{"compound": "monoclinic Sc3TeSe", "space_group": "P21/m", "method": "r²SCAN", "conventional cell volume (Z = 2) [Å³]": 225.7, "volume per atom [Å³]": 22.57}
{"compound": "monoclinic Cr7N", "space_group": "C2/m", "method": "r²SCAN", "conventional cell volume [Å³]": 194.2, "number of formula units Z": 2, "volume per atom [Å³]": 12.14}
{"compound": "LiTiO2", "space_group": "I41/amd", "method": "GGA-PBE", "conventional cell volume (Z = 4) [Å³]": 142.1}
{"compound": "tetragonal NaTiAs", "space_group": "P4/nmm", "method": "revPBE", "conventional cell volume [Å³]": 131.3, "number of atoms in the cell": 6}
{"compound": "orthorhombic Rb2Sn2O3", "space_group": "Pnma", "method": "r²SCAN", "conventional cell volume [Å³]": 718.5, "number of atoms in the cell": 28}
{"compound": "tetragonal Cd4SbAsI2", "space_group": "I-4", "method": "GGA-PBEsol", "conventional cell volume (16 atoms) [Å³]": 556.5}
{"compound": "rhombohedral KInO2", "space_group": "R-3m", "method": "SCAN", "conventional cell volume (hexagonal axes) [Å³]": 173.3, "number of formula units Z": 3, "volume per atom [Å³]": 14.44}
{"compound": "CoNiSi2", "space_group": "Pmc21", "method": "GGA-PBEsol", "conventional cell volume (Z = 2) [Å³]": 92.72, "volume per atom [Å³]": 11.59}
{"compound": "TaN", "space_group": "P-62m", "method": "MACE-MPA-0 (machine-learned potential)", "conventional cell volume [Å³]": 66.97, "number of formula units Z": 3}
{"compound": "monoclinic Sr2Ca4Te3Se3", "space_group": "C2/m", "method": "r²SCAN", "conventional cell volume [Å³]": 743.2, "number of formula units Z": 2}
{"compound": "rhombohedral Y3PS3", "space_group": "R3c", "method": "r²SCAN+rVV10", "conventional cell volume (hexagonal axes) [Å³]": 871.9, "number of formula units Z": 6}
{"compound": "monoclinic Ba2HfSe4", "space_group": "P21/m", "method": "HSE", "conventional cell volume [Å³]": 473.7, "number of formula units Z": 2}
{"compound": "alpha-calcium tetraborate", "method": "HSE06+D3", "conventional cell volume [Å³]": 932.2, "number of atoms in the cell": 96}
{"compound": "monoclinic MgCdZnS3", "space_group": "Cm", "method": "r²SCAN+D3(BJ)", "conventional cell volume [Å³]": 264.9, "number of atoms in the cell": 12}
{"compound": "tetragonal SrAcAlO4", "space_group": "I4mm", "method": "r²SCAN", "conventional cell volume (Z = 2) [Å³]": 186.1}
{"compound": "monoclinic LaAl3O6", "space_group": "C2/c", "method": "GGA-PBEsol", "conventional cell volume (Z = 4) [Å³]": 517.7, "volume per atom [Å³]": 12.94}
{"compound": "monoclinic PbHgF6", "space_group": "P21/m", "method": "GGA-PBEsol", "conventional cell volume [Å³]": 210.7, "number of atoms in the cell": 16}
{"compound": "orthorhombic Ga4P2AsSb", "space_group": "Pmm2", "method": "GGA-PBEsol", "conventional cell volume [Å³]": 181.1, "number of formula units Z": 1, "volume per atom [Å³]": 22.64}
{"compound": "monoclinic Sc3BN4", "space_group": "Pm", "method": "MACE-MPA-0 (machine-learned potential)", "remark": "doubtful: it relaxed to a cell whose proportions differ from the given one's by over 8%", "conventional cell volume (Z = 2) [Å³]": 214.5}
{"compound": "trigonal Ti2RhAl3", "space_group": "P3m1", "method": "AM05", "conventional cell volume [Å³]": 93.68, "number of atoms in the cell": 6}
{"compound": "InAlPAs", "space_group": "C2", "method": "PET-OMat-S (machine-learned potential)", "conventional cell volume [Å³]": 396.9, "number of atoms in the cell": 16}
{"compound": "trigonal Ni2Cu3", "space_group": "P-3m1", "method": "r²SCAN+rVV10", "conventional cell volume [Å³]": 61.10, "number of atoms in the cell": 5}
{"compound": "cubic YRhH3", "space_group": "Pm-3m", "method": "GGA-PBEsol", "conventional cell volume [Å³]": 47.50, "number of atoms in the cell": 5, "volume per atom [Å³]": 9.500}
{"compound": "tetragonal lead dioxide", "space_group": "P42/mnm", "method": "CHGNet 0.3.0 (machine-learned potential)", "conventional cell volume (6 atoms) [Å³]": 100.5, "volume per atom [Å³]": 16.75}